Computed values

Crystal & Space group & Theory & Unit cell volume [Å³] & Number of formula units Z \\
\hline
Co3Pt5 & P4/mmm & LDA & 105.1 & 1 \\